formula  symmetry  theory  valence-band separation Ev1 − Ev2 [eV]
Na3Pb2NbS6  C2/m  r²SCAN  1.05